Within PET-OMAD-S (machine-learned potential), RuSe2 in Pa-3 is found to have a longitudinal wave velocity of the polycrystalline aggregate of 5.787 km/s, a transverse elastic wave velocity in the polycrystal of 3.482 km/s and a Debye temperature from elastic constants of 443.9 K.
Ge₇Si₅ in P3m1 was studied in GGA-PBEsol, where its C33 equals 186.6 GPa, its C44 equals 43.53 GPa, its Poisson's ratio (Hill) equals 0.220 and its empirically estimated Vickers hardness equals 8.318 GPa.
Within r²SCAN, TiFeCo₂Al₂ in Imm2 is found to have a ρ of 6.49 g/cc, an atomisation energy per atom of 4.80 eV per atom and a total DOS at the Fermi energy of 0.114 per eV per atom.
Within r²SCAN, Na₂TlGe₃Cl₉ in P3c1 is found to have a magnetic moment per atom of 0.00 Bohr magnetons per atom.